1. tetragonal InAgSe2: r2SCAN meta-GGA phonon-induced slope of E_g(T) at 300 K without thermal expansion 0.12 meV/K, electron-phonon zero-point renormalization of the band gap (fixed lattice) -25 meV, electron-phonon renormalization of the band gap at 300 K (fixed lattice) 22 meV